formula; space group; method; unit cell volume [Å³]; number of formula units Z
Y3Mn13C2; P6/mmm; PBE; 242.1; 1